First-principles data

r2SCAN run on Sr2AlGe2 (C2/m) finished: absorption of a small sphere in water (400 to 700 nm) = 13 μm²/μm³, absorption of a small sphere in water (700 to 1350 nm) = 9.0 μm²/μm³
r2SCAN run on Zr2MgLa (P4mm, no. 99) finished: absorption of a small sphere in water (400 to 700 nm) = 16 μm²/μm³, absorption of a small sphere in water (700 to 1350 nm) = 3.8 μm²/μm³
r2SCAN run on AlW3 (Cmmm, no. 65) finished: absorption of a small sphere in water (400 to 700 nm) = 9.8 μm²/μm³, absorption of a small sphere in water (700 to 1350 nm) = 4.7 μm²/μm³
r2SCAN run on CuPd6Ni (P4/mmm, no. 123) finished: absorption of a small sphere in water (400 to 700 nm) = 16 μm²/μm³, absorption of a small sphere in water (700 to 1350 nm) = 3.1 μm²/μm³
r2SCAN run on Mg3Pd12Te (P4/mmm) finished: absorption of a small sphere in water (400 to 700 nm) = 16 μm²/μm³, absorption of a small sphere in water (700 to 1350 nm) = 4.7 μm²/μm³
r2SCAN run on InSrSi (P63/mmc, no. 194) finished: absorption of a small sphere in water (400 to 700 nm) = 13 μm²/μm³, absorption of a small sphere in water (700 to 1350 nm) = 5.7 μm²/μm³
r2SCAN run on CuCoHf2 (Fm-3m, no. 225) finished: absorption of a small sphere in water (400 to 700 nm) = 16 μm²/μm³, absorption of a small sphere in water (700 to 1350 nm) = 6.7 μm²/μm³
r2SCAN run on TiRuIrPt (Pmmm) finished: absorption of a small sphere in water (400 to 700 nm) = 6.2 μm²/μm³, absorption of a small sphere in water (700 to 1350 nm) = 3.5 μm²/μm³
r2SCAN run on Al5IrHf (P4/mmm, no. 123) finished: absorption of a small sphere in water (400 to 700 nm) = 16 μm²/μm³, absorption of a small sphere in water (700 to 1350 nm) = 6.1 μm²/μm³
r2SCAN run on Ga5Y4Ge2 (P2/m, no. 10) finished: absorption of a small sphere in water (400 to 700 nm) = 14 μm²/μm³, absorption of a small sphere in water (700 to 1350 nm) = 6.5 μm²/μm³
r2SCAN run on Pt4BaGe4 (I4/m, no. 87) finished: absorption of a small sphere in water (400 to 700 nm) = 12 μm²/μm³, absorption of a small sphere in water (700 to 1350 nm) = 5.1 μm²/μm³
r2SCAN run on Pt6MnTi (P4/mmm, no. 123) finished: absorption of a small sphere in water (400 to 700 nm) = 8.3 μm²/μm³, absorption of a small sphere in water (700 to 1350 nm) = 2.9 μm²/μm³
r2SCAN run on PdBaSi2 (Cmcm, no. 63) finished: absorption of a small sphere in water (400 to 700 nm) = 22 μm²/μm³, absorption of a small sphere in water (700 to 1350 nm) = 8.8 μm²/μm³
r2SCAN run on AlCuV2 (P4/mmm, no. 123) finished: absorption of a small sphere in water (400 to 700 nm) = 9.7 μm²/μm³, absorption of a small sphere in water (700 to 1350 nm) = 4.8 μm²/μm³
r2SCAN run on PtRuGd2 (P4/mmm, no. 123) finished: absorption of a small sphere in water (400 to 700 nm) = 17 μm²/μm³, absorption of a small sphere in water (700 to 1350 nm) = 4.9 μm²/μm³
r2SCAN run on Pt3IrSb8 (R-3, no. 148) finished: absorption of a small sphere in water (400 to 700 nm) = 8.2 μm²/μm³, absorption of a small sphere in water (700 to 1350 nm) = 2.6 μm²/μm³
r2SCAN run on L10 PdZn (P4/mmm) finished: absorption of a small sphere in water (400 to 700 nm) = 25 μm²/μm³, absorption of a small sphere in water (700 to 1350 nm) = 5.0 μm²/μm³
r2SCAN run on Pt3YB (P21/m, no. 11) finished: absorption of a small sphere in water (400 to 700 nm) = 14 μm²/μm³, absorption of a small sphere in water (700 to 1350 nm) = 4.1 μm²/μm³
r²SCAN+rVV10 run on IrSr2Ba (Cmcm, no. 63) finished: absorption of a small sphere in water (400 to 700 nm) = 24 μm²/μm³, absorption of a small sphere in water (700 to 1350 nm) = 8.0 μm²/μm³
r2SCAN run on CuPtW (P4/nmm, no. 129) finished: absorption of a small sphere in water (400 to 700 nm) = 11 μm²/μm³, absorption of a small sphere in water (700 to 1350 nm) = 3.3 μm²/μm³
r2SCAN run on SnAu4MgSc2 (R-3m, no. 166) finished: absorption of a small sphere in water (400 to 700 nm) = 19 μm²/μm³, absorption of a small sphere in water (700 to 1350 nm) = 4.5 μm²/μm³
r2SCAN run on Mg3Si2 (C2/c, no. 15) finished: absorption of a small sphere in water (400 to 700 nm) = 7.1 μm²/μm³, absorption of a small sphere in water (700 to 1350 nm) = 3.9 μm²/μm³
r2SCAN run on AlIn3Ba (I4mm, no. 107) finished: absorption of a small sphere in water (400 to 700 nm) = 11 μm²/μm³, absorption of a small sphere in water (700 to 1350 nm) = 4.8 μm²/μm³
r2SCAN run on In2Ca (P63/mmc, no. 194) finished: absorption of a small sphere in water (400 to 700 nm) = 9.6 μm²/μm³, absorption of a small sphere in water (700 to 1350 nm) = 1.6 μm²/μm³